Computed values

According to r2SCAN, trigonal Cs2LiFeF6 in No. 164 (remark: other calculations of this phase find no net moment) has a magnetic moment of 5.0 μB/formula unit.

At the r2SCAN level, tetragonal Ta2Mn in No. 139 shows a magnetic moment per formula unit of 0.00 μB.

At the r2SCAN level, BaMg2Sn in Cmcm shows a magnetic moment of 0.00 μB per formula unit.

At the PBEsol level, rhombohedral Li2Ta2Mo3Si2N10 in No. 160 shows a net magnetisation per formula unit of 0.00 Bohr magnetons.

At the PBEsol level, cubic PuPt2 in No. 227 shows a total spin moment of 5.10 μB/formula unit.

At the PBEsol level, orthorhombic Fe5Al2Si in No. 69 shows a net magnetic moment of 0.00 μB/formula unit.

According to r2SCAN, monoclinic Pt3VO8 in No. 10 has a magnetic moment per formula unit of 0.00 μB.

According to HSE06, rhombohedral ZnPdF6 in No. 148 has a total magnetization of 0.00 μB per formula unit.

At the r2SCAN level, tetragonal Na11Te4F3 in No. 107 shows a magnetic moment per formula unit of 0.00 μB.

At the r2SCAN level, rhombohedral LiFeHf2O6 in No. 146 (remark: another spin order may be lower) shows a net moment per formula unit of 5.0 μB.

At the HSE06 level, orthorhombic PtCo2Rh3Al6 in No. 65 (remark: another spin order may be lower) shows a magnetic moment of 1.52 μB per formula unit.

According to LDA (VWN), tetragonal ScTiCu4Ga2 in No. 123 (remark: doubtful: the smearing may have much effect on the result) has a magnetic moment per formula unit of 0.00 μB.

According to r2SCAN, rhombohedral Hf2Mn3Ga in No. 166 has a net magnetisation per formula unit of 0.00 Bohr magnetons.

At the PBE level, Ta4Os7Si6 in Im-3m shows a total spin moment of 0.00 μB/formula unit.

At the r2SCAN level, Th3Ga4 in Immm (remark: the magnetic order is undecided) shows a magnetic moment per formula unit of 0.96 μB.

At the r2SCAN+rVV10 level, PtSnSe in Pbca shows a total spin moment per formula unit of 0.00 μB.

According to r2SCAN+U, orthorhombic Ag2MnHCl6 in No. 58 has a net magnetic moment of 4.0 μB/formula unit.

At the r2SCAN+rVV10 level, CdMoO3(SeO3) in P21 shows a total spin moment of 0.00 μB per formula unit.

According to r2SCAN, orthorhombic AgRhF4 in No. 65 has a net moment per formula unit of 0.00 μB.

According to optB86b-vdW, FeCuO in P4/nmm (remark: not the ground state) has a net moment per formula unit of 3.4 μB.

According to r2SCAN, GdPd3 in Pm-3m has a magnetic moment per formula unit of 0.00 μB.

According to r2SCAN, Co4NiAg in Amm2 (remark: another spin order may be lower) has a total spin moment per formula unit of 8.18 μB.

According to r2SCAN, orthorhombic Ba5(BO3)3Cl in No. 20 has a magnetic moment of 0.00 μB/formula unit.

At the LDA level, cubic SrCu3Ge4O12 in No. 204 shows a magnetic moment of 3.0 μB/formula unit.